Compound	Space group	Theory	Result
SrCaCu2	Amm2	PET-OMat-S (machine-learned potential)	conventional cell volume 208.2 Å³; number of formula units Z 2
orthorhombic TiNiSi4	Amm2	r2SCAN meta-GGA	volume of the unit cell 158.8 Å³; number of formula units Z 2